With PBEsol, we obtain for SrZn2Pd3 intermetallic (P6/mmm) a unit cell volume of 107.0 Å³ and a number of atoms in the cell of 6. Calculations on cobalt zirconium bromide (CoZrBr6) (P-31c) with r²SCAN+U yield a volume of the conventional unit cell of 497.8 Å³ and a number of formula units Z of 2.